ordered BaSe0.75S0.25 (space group R-3m, rhombohedral), calculated at 300 K
functional: r2SCAN+rVV10
median free path (heat carriers): 31 nm
median speed (heat carriers): 1.8 km/s
median lifetime (heat carriers): 18 ps

LiBaAlF6 (space group P21/c, monoclinic)
functional: r2SCAN
calculated band gap: 8.5 eV

WSi2N4 (space group R3m, rhombohedral)
functional: r2SCAN
magnetic moment: 0.0 μB per atom

MgIn5Sn4 (space group P4/mmm, tetragonal)
functional: r2SCAN
states at the Fermi level: 0.48 per eV per atom

FeCo3B4 (space group Pm, monoclinic), single indium impurity atom
functional: r2SCAN
heat of solution of In: 3.62 eV
heat of solution of In at saturation: 3.62 eV
change of volume by one atom of In: 9.0 Å³

Sr2TaO4 (space group I4/mmm, tetragonal)
functional: r2SCAN
bulk modulus: 145 GPa

Zr3NbN4 (space group Pm-3m, cubic)
functional: PBEsol
phonon-limited resistivity at 300 K: 20 μΩ cm

GeTiO4 (space group P21/c, monoclinic)
functional: r2SCAN
remark: without LO-TO splitting
highest zone-center phonon: 822 cm⁻¹